First-principles data

- Cs3AsS4 (cesium tetrathioarsenate) (Pnma, #62), molybdenum-on-arsenic substitution: r2SCAN+rVV10 with HSE06 band edges ZPL position for hole capture by a center of charge 0 1.95 eV, lattice reorganization energy λ (h⁺ capture, initial q = 0) 0.55 eV, ⟨ħω⟩ (h⁺ capture, initial q = 0) 40 meV, lower bound on the Huang–Rhys factor S for hole capture in charge state 0 13.5, ΔE_b (classical, nonradiative hole capture, q = 0) 0.91 eV, luminescence band maximum for radiative capture of a hole by the defect with charge 0 1.41 eV
- zinc-blende cadmium(II) telluride (F-43m, #216), interstitial cadmium: r2SCAN+rVV10 with HSE06 band edges (remark: further charges may be stable) ZPL position for hole capture by a center of charge +1 1.19 eV, lattice reorganization energy λ (h⁺ capture, initial q = +1) 0.56 eV, luminescence band maximum for radiative capture of a hole by the defect with charge +1 0.63 eV, full width at half maximum of the emission band at room temperature for hole capture at charge +1 0.40 eV
- BaSr2MgSi2O8 (P-3m1, #164), aluminum-on-silicon substitution: r2SCAN with HSE06 band edges ZPL (e⁻ capture at q = 0) 5.49 eV, lattice reorganization energy λ (e⁻ capture, initial q = 0) 1.00 eV, ⟨ħω⟩ (e⁻ capture, initial q = 0) 58 meV, lower bound on the electron–phonon coupling strength (Huang–Rhys S) for electron capture at defect charge 0 17.2, classical barrier height E_b for radiationless electron capture at defect charge 0 5.05 eV, peak emission energy E_em for electron capture at charge 0 (if radiative) 4.49 eV
- BaGeSi3O9 (P-6c2, #188), lanthanum-on-barium substitution: r2SCAN with HSE06 band edges (remark: further charges may be stable) ZPL position for hole capture by a center of charge -1 4.87 eV, lattice reorganization energy λ (h⁺ capture, initial q = -1) 2.21 eV, ⟨ħω⟩ (h⁺ capture, initial q = -1) 53 meV, ΔE_b (classical, nonradiative hole capture, q = -1) 0.80 eV, luminescence band maximum for radiative capture of a hole by the defect with charge -1 2.66 eV, full width at half maximum of the emission band at room temperature for hole capture at charge -1 0.92 eV